First-principles data

When CsCdPdF$_{6}$ [#74] is calculated with DFT-r2SCAN, the V$_{zz}$ at the Cs nucleus is 3.23 ×10²¹ V/m², the quadrupole asymmetry parameter for cesium is 0.94, the unsigned quadrupole coupling constant (QCC) of Cs is 0.268 MHz, the highest Cs NQR frequency is 0.052 MHz, the V$_{zz}$ at the Cd nucleus is 10.6 ×10²¹ V/m² and the quadrupole asymmetry parameter for cadmium is 0.78.